Calculations on orthorhombic Ho₂NiGe₆ (Amm2, No. 38) with r2SCAN (remark: 4f moments left out) yield a magnetic moment of 0.00 μB per formula unit.